DFT results

L12 TiNi<sub>3</sub> (No. 221); MACE-MPA-0 (machine-learned potential); cell volume: 47.03 Å³; number of formula units Z: 1
Ge7Si3 (R3m); MACE-MPA-0 (machine-learned potential); unit cell volume (hexagonal axes): 671.8 Å³; number of formula units Z: 3
Sc<sub>3</sub>Zn<sub>2</sub>Ga (No. 164); GGA-PBEsol; cell volume V: 108.1 Å³; number of formula units Z: 1
Zn2SeTe (P3m1); GGA-PBEsol; unit cell volume (4 atoms): 100.4 Å³; volume per atom: 25.11 Å³
TiInAl<sub>2</sub>N<sub>4</sub> (No. 6); GGA-PBEsol; cell volume V (8 atoms): 97.08 Å³
Heusler Ru2MnSi (Fm-3m); BLYP; conventional cell volume (Z = 4): 215.7 Å³
Ga<sub>2</sub>TeS (No. 160); r2SCAN+D3(BJ); unit cell volume (hexagonal axes): 310.2 Å³; number of formula units Z: 3
KZnP (No. 194); LDA; unit cell volume (6 atoms): 135.2 Å³; volume per atom: 22.54 Å³
Fr2Li3I2Br3 (C2/m); SOGGA; unit cell volume (20 atoms): 665.9 Å³; volume per atom: 33.30 Å³
BaCaBiBr (No. 166); r²SCAN; cell volume V (hexagonal axes): 956.3 Å³; number of atoms in the cell: 24; volume per atom: 39.85 Å³
Sr<sub>2</sub>FeO<sub>2</sub>Cl<sub>2</sub> (No. 139); r²SCAN; volume of the unit cell (14 atoms): 251.0 Å³
CaMgBiCl (No. 166); rev-vdW-DF2; volume of the unit cell (hexagonal axes): 672.4 Å³; number of atoms in the cell: 24